DFT results

1. Pd2V3TeS6 (P-62m): r2SCAN cell volume V (12 atoms) 200.3 Å³